Calculated properties

compound, space group, functional, number of 5d electrons per lanthanum atom in filled states, normalized first moment of the occupied La 5d projected density of states about the VBM [eV], number of 4f electrons per lanthanum atom in filled states, normalized first moment of the occupied La 4f projected density of states about the VBM [eV], number of 4d electrons per cadmium atom in filled states, normalized first moment of the occupied Cd 4d projected density of states about the VBM [eV]
monoclinic La2CdPtO6, P21/c, DFT-r2SCAN, 1.2, -3.38, 0.2, -2.33, 9.9, -7.43